crystal & symmetry & case & theory & result \\
\hline
Co2Ni2GePb & P4mm & - & PBEsol & lowest optical-branch frequency at the BZ center (negative for an imaginary mode) 51.80 1/cm \\
Ca2OPo & P4/nmm & - & GAM & lowest optical-branch frequency at the BZ center (negative for an imaginary mode) 51.33 1/cm; direction-averaged optical dielectric constant 6.805; static refractive index n(0) averaged over directions 2.609; double refraction (ne − no) -0.235 \\
tetragonal Bi2 Ca2 O2 Sr3 & P-4m2 & - & vdW-DF-cx & lowest optical-branch frequency at the BZ center (negative for an imaginary mode) 40.69 1/cm \\
monoclinic Pb3 S5 Se1 Sn3 & Cm & +1.5% biaxial strain in the (100) plane, other dimensions held & PBEsol & lowest optical-branch frequency at the BZ center (negative for an imaginary mode) 42.51 1/cm \\
Tl2Se & P-3m1 & on the lattice of In2Se & HSE03 & lowest optical-branch frequency at the BZ center (negative for an imaginary mode) 65.00 1/cm \\
monoclinic Al4 S2 Se3 & C2/m & on the lattice of In4Se3S2 & MACE-MPA-0 (machine-learned potential) & lowest optical-branch frequency at the BZ center (negative for an imaginary mode) -98.51 1/cm \\
tetragonal Al1 Ga1 N4 Sc2 & P4/mmm & at 4.5 GPa & PBEsol & lowest optical-branch frequency at the BZ center (negative for an imaginary mode) 128.9 1/cm \\
tetragonal Al1 Ba1 Mg1 Sn2 & I-4m2 & - & HSE06 & lowest optical-branch frequency at the BZ center (negative for an imaginary mode) 41.73 1/cm \\